{"compound": "tetragonal Mo2TiSb", "space_group": "P4_2/mmc", "method": "optB88-vdW", "density of states within about 0.2 eV of the Fermi level [states/eV per atom]": 0.546}
{"compound": "trigonal Zr2O", "space_group": "P-3m1", "system": "(11-20) surface, 6.5 Å thick layer", "method": "HSE12", "work function [eV]": 2.74}
{"compound": "triclinic Bi2B3Br3", "space_group": "P1", "system": "non-spin-polarized", "method": "r2SCAN+rVV10", "volume [Å³ per atom]": 27.5}
{"compound": "rhombohedral Sb", "space_group": "R-3m", "method": "TASK", "density of states within about 0.2 eV of the Fermi level [states/eV per atom]": 0.033}
{"compound": "δ-WN", "system": "applied [1-100]–[11-20] shear of +3.6%", "method": "r2SCAN", "lowest optical phonon at the zone centre (negative if imaginary) [cm⁻¹]": 450.1}
{"compound": "orthorhombic Ga5As3Se3", "space_group": "Pmm2", "method": "r2SCAN and r2SCAN+rVV10", "electronic permittivity": 8.92, "ionic permittivity": 2.83, "refractive index": 2.99, "birefringence": 0.044, "reflectance below the gap": 0.248, "electronic polarisability [Å³ per formula unit]": 45.0}
{"compound": "orthorhombic Mo2WTi3B4", "space_group": "Amm2", "method": "r2SCAN", "states at the Fermi level [per eV per atom]": 0.34}
{"compound": "tetragonal Sr4GeTe5", "space_group": "I4", "method": "r2SCAN+rVV10", "elastic constant (C11) [GPa]": 83.1, "elastic constant (C12) [GPa]": 18.1, "elastic constant (C13) [GPa]": 9.3, "elastic constant (C33) [GPa]": 84.0, "elastic constant (C44) [GPa]": 12.3, "elastic constant (C66) [GPa]": 25.0}
{"compound": "NbTaV", "space_group": "Imma", "method": "HISS", "volume [Å³ per atom]": 16.7}
{"compound": "monoclinic NiSO4", "space_group": "P2_1/m", "method": "r2SCAN+U+rVV10", "energy above hull [meV/atom]": 122, "density [g/cm³]": 3.75, "lab value": "NiSO4 (orthorhombic (I), Cmcm): density = 4.01 g/cm³ (X-ray density, X-ray diffraction)"}
{"compound": "tetragonal TiAlN2(001) [rock salt (100)] on orthorhombic Ag3AsS4(010)", "method": "r2SCAN+rVV10", "shortest distance across [Å]": 2.30, "interface dipole [eV]": -3.02}
{"compound": "cubic TiPtBa2O6", "space_group": "Fm-3m", "method": "r2SCAN, averaged at 300 K, over all directions", "mean hole mass [mₑ]": 2.53}
{"compound": "orthorhombic AuClF2", "space_group": "Pnna", "method": "r2SCAN+rVV10", "electrons per atom (filled shells, Au 5d)": 8.8, "band centre from the valence band top (filled shells, Au 5d) [eV]": -3.23, "electrons per atom (filled shells, Cl 3p)": 5.1, "band centre from the valence band top (filled shells, Cl 3p) [eV]": -2.96, "electrons per atom (filled shells, F 2p)": 5.5, "band centre from the valence band top (filled shells, F 2p) [eV]": -2.23}
{"compound": "La2MnGaO6", "space_group": "P21/c", "method": "HSE06", "sizes of the largest moments within atomic spheres (Mn) [μB]": 3.32}
{"compound": "MnCo3N", "space_group": "Pm-3m", "method": "r2SCAN", "magnetic moment [μB per atom]": 1.69}
{"compound": "TiV14Cr", "space_group": "Cmmm", "method": "r2SCAN", "quadrupole coupling size (Cr) [MHz]": 0.903, "highest NQR line (Cr) [MHz]": 0.453}
{"compound": "monoclinic Rb2LiLaB2O6", "space_group": "P2_1/c", "method": "r2SCAN", "elastic constant (C44) [GPa]": 17.3, "elastic constant (C55) [GPa]": 26.0, "elastic constant (C66) [GPa]": 25.3, "elastic constant (C15) [GPa]": 1.2, "elastic constant (C25) [GPa]": -3.5, "elastic constant (C35) [GPa]": 2.3}
{"compound": "monoclinic Zr2Sc2Se3S3", "space_group": "Pm", "method": "r2SCAN", "density of states within about 0.4 eV of the Fermi level [states/eV per atom]": 0.270, "shear modulus (Hill average) [GPa]": 37.58, "Young's modulus (Hill average) [GPa]": 89.41, "energy of mixing from ScZrSe3 and ScZrS3 in the P-6c2 structure [meV/atom]": 3.701, "Poisson's ratio (Hill average)": 0.190, "longitudinal speed of sound in a polycrystal [km/s]": 4.754}
{"compound": "monoclinic Pd3BaAs2", "space_group": "C2/m", "method": "r2SCAN", "formation energy [eV per atom]": -0.73}
{"compound": "Y3Zn2Al7", "space_group": "R-3m", "method": "r2SCAN", "electrons per atom (filled shells, Y 4d)": 2.3, "band centre from the Fermi level (filled shells, Y 4d) [eV]": -2.15, "electrons per atom (filled shells, Zn 3d)": 9.9, "band centre from the Fermi level (filled shells, Zn 3d) [eV]": -8.26, "electrons per atom (filled shells, Al 3p)": 2.4, "band centre from the Fermi level (filled shells, Al 3p) [eV]": -3.69}
{"compound": "CaCd2Sb2", "space_group": "P-3m1", "system": "121Sb Mössbauer spectrum", "method": "r2SCAN+rVV10", "isomer shift against InSb (Sb) [mm/s]": 0.94}
{"compound": "tetragonal AlInMnSe4", "space_group": "I-4", "method": "r2SCAN+rVV10", "energy above hull [meV/atom]": 0.0, "cohesive energy [eV/atom]": 3.83, "density [g/cm³]": 4.60}
{"compound": "orthorhombic CuPt2Rh", "space_group": "Pmmm", "method": "r2SCAN", "lowest optical phonon at the zone centre (negative if imaginary) [cm⁻¹]": 86.81}
{"compound": "tetragonal AgTi", "space_group": "P4/mmm", "method": "EAM (force field)", "bulk modulus [GPa]": 113}
{"compound": "monoclinic PbKRbO3", "space_group": "C2/c", "method": "r2SCAN", "energy above hull [meV/atom]": 10, "cohesive energy [eV/atom]": 3.52, "density [g/cm³]": 5.32, "formation energy with spin-orbit coupling [eV/atom]": -1.331}
{"compound": "trigonal Pd9Ba3SbP2", "space_group": "P-3m1", "method": "r2SCAN", "mean interband ε2 from 800 to 2500 nm": 23}
{"compound": "Y2Cu2Bi", "space_group": "P4/mbm", "method": "r2SCAN", "mean interband ε2 from 800 to 2500 nm": 33}
{"compound": "Li3Pu3TaS8", "space_group": "R-3m", "method": "r2SCAN", "nearest neighbours (Ta–S) [Å]": 2.50, "nearest neighbours (Li–S) [Å]": 2.70, "nearest neighbours (Pu–S) [Å]": 2.77}
{"compound": "orthorhombic SnHfO4", "space_group": "Cmmm", "method": "r2SCAN", "lattice constant a [Å]": 6.769, "lattice constant b [Å]": 6.819, "lattice constant c [Å]": 3.198, "density [g/cm³]": 8.128, "mean distance to the nearest neighbour [Å]": 2.071, "shortest distance from Sn to its first shell of neighbours [Å]": 2.066}
{"compound": "tetragonal AuRbTe2", "space_group": "P4/mbm", "method": "r2SCAN+rVV10", "volume [Å³ per atom]": 34.7}
{"compound": "hexagonal Al2NiZr6", "space_group": "P-62m", "method": "r2SCAN", "width of hyperbolic range [eV]": 0.00, "mean interband ε2 from 800 to 2500 nm": 29}
{"compound": "LuAgS2", "space_group": "P3m1", "method": "HSE06", "calculated band gap [eV]": 3.13}